Simulation summary

formula & space group & method & remark & result \\
\hline
cubic MgRhSb & F$\bar{4}$3m & r²SCAN & - & unit cell volume 238.4 Å³; number of formula units Z 4; volume per atom 19.87 Å³ \\
tetragonal Ru$_{2}$TaTi & P4/mmm & r²SCAN & - & volume of the unit cell (4 atoms) 60.32 Å³ \\
polydymite (trinickel tetrasulfide) & - & LAK & - & volume of the unit cell (Z = 8) 920.1 Å³ \\
monoclinic GaGeNaS$_{4}$ & P2$_{1}$/c & r2SCAN+rVV10 & - & volume of the unit cell (Z = 4) 707.3 Å³ \\
triclinic C$_{23}$H$_{11}$F$_{5}$Te$_{2}$S$_{2}$ & P$\bar{1}$ & DFT-LDA & - & volume of the conventional unit cell 969.8 Å³; number of formula units Z 2 \\
cubic KCuF$_{3}$ (potassium copper fluoride) & Pm$\bar{3}$m & DFT-LDA & - & unit-cell volume (Z = 1) 60.84 Å³ \\
tetragonal Al$_{3}$CuIrNi & P4mm & GGA-PBEsol & - & unit cell volume 75.93 Å³; number of formula units Z 1 \\
monoclinic AlGaHg$_{2}$ & C2/m & GGA-PBEsol & - & conventional cell volume 160.6 Å³; number of atoms in the cell 8 \\
Nb5W & C2/m & PET-MAD-S 1.6 (machine-learned potential) & - & unit cell volume 213.2 Å³; number of atoms in the cell 12 \\
rhombohedral O$_{2}$RbRh & R$\bar{3}$m & r²SCAN & - & cell volume (hexagonal axes, 12 atoms) 162.0 Å³ \\
Hf3VN4 & Pm-3m & GGA-PBEsol & not the ground state & unit cell volume 87.24 Å³; number of atoms in the cell 8 \\
orthorhombic LaMn$_{2}$NSi$_{2}$ & Cmmm & GGA-PBEsol & - & cell volume V (12 atoms) 166.2 Å³; volume per atom 13.85 Å³ \\
rhombohedral Mg$_{2}$O$_{6}$TiZr & R3 & rigid-ion Morse (force field) & - & volume of the unit cell (hexagonal axes) 661.9 Å³; number of formula units Z 6; volume per atom 11.03 Å³ \\
hexagonal AgCuPd$_{2}$ & P6$_{3}$/mmc & r²SCAN & - & unit-cell volume 117.7 Å³; number of formula units Z 2 \\
tetragonal BLa$_{3}$N$_{3}$ & P4/mmm & GGA-PBEsol & - & unit cell volume (7 atoms) 111.6 Å³ \\
trigonal I$_{2}$Sr$_{2}$Te & P$\bar{3}$m1 & vdW-DF-cx & - & unit cell volume 206.1 Å³; number of formula units Z 1 \\